First-principles data

Formula  Space group  Case  Method  Result
Mg5Se2Te3  I-4m2  +0.8% uniaxial strain along [001]  LDA  calculated E_g^dir 1.946 eV
PdPt3Ge8  Pm-3m  -  LAK  near-Fermi-level density of states (DOS, window half-width ≈ 0.4 eV) 0.409 states/eV per atom
Ca3YIn4  Im-3m  -  phonons alone in r²SCAN, at 300 K  mean free path of conduction electrons at 300 K with the r2SCAN meta-GGA 7.7 nm
Na2CuCl4  C2/m  -  r2SCAN  ΔH_f -1.51 eV atom⁻¹